Calculated properties

compound  symmetry  case  method  remark  result  expt.
amorphous Bi₀.₆₈Si₀.₃₂Ox  -  -  r2SCAN+rVV10  a learned potential made the glass  mass density (ρ) 6.955 g/cm^3; Young's modulus 50.408 GPa; mean coordination of the cations 4.836; average bond length 2.121 Å; per-atom formation energy -1.925 eV per atom  -
Cu3WAsSe3  Cmm2  no spin  r2SCAN  -  calculated density 6.54 g/cm^3; E_coh per atom 4.01 eV per atom; N(E_F) 0.155 per eV per atom  -
amorphous Al₀.₅₈B₀.₂₈P₀.₁₄Ox  -  -  r2SCAN+rVV10  a learned potential made the glass  mass density (ρ) 2.568 g/cm^3; Young's modulus 81.255 GPa; mean coordination of the cations 3.974; average bond length 1.664 Å; per-atom formation energy -2.888 eV per atom  -
SrPd₃O₆  Cmmm  -  r2SCAN+rVV10  -  calculated density 6.96 g/cm^3; energy relative to competing phases -7 meV atom⁻¹; E_coh per atom 4.36 eV per atom  -
VMnCo₄Ge₂  R3̄m  -  r2SCAN  -  calculated density 8.66 g/cm^3; energy relative to competing phases 5 meV atom⁻¹; E_coh per atom 4.59 eV per atom; N(E_F) 0.42 per eV per atom  -
barium chlorobromide (BaBrCl)  P4/nmm  -  r2SCAN+rVV10  -  calculated density 4.43 g/cm^3; energy relative to competing phases 40 meV atom⁻¹; E_coh per atom 4.46 eV per atom  BaBrCl (Pnma): density = 4.5 g/cm³ (Eu-doped)
Ca₂Ag₃F₈  C2/m  -  r2SCAN  -  calculated density 5.14 g/cm^3  -
Sr₂SiSe₂S₂  P2₁/m  -  r2SCAN+rVV10  -  calculated density 3.88 g/cm^3  -